First-principles data

formula, symmetry, system, functional, result
B₂CS, I-42d, -, DFT (r2SCAN), "root mean square atomic displacement (B, ∥ c, 298 K) 0.056 Å; √⟨u_⊥c²⟩ of B at 298 K 0.057 Å; root mean square atomic displacement (C, ∥ c, 298 K) 0.052 Å; √⟨u_⊥c²⟩ of C at 298 K 0.052 Å; root mean square atomic displacement (S, ∥ c, 298 K) 0.047 Å; √⟨u_⊥c²⟩ of S at 298 K 0.048 Å"
double perovskite La₂CoFeO₆, R-3, -, r2SCAN+U, bulk modulus K 179 GPa
CmPt₂ (100) surface, Fd-3m, terminated by half a plane of Cm over 2 Pt, DFT (r2SCAN), isotropic surface stress f (tensile positive) 1.2 N/m
ordered In₀.₅Ga₀.₂₅Al₀.₂₅N, Imm2, +1% biaxial strain in the (001) plane, DFT (PBEsol), volume per atom 13 Å³ per atom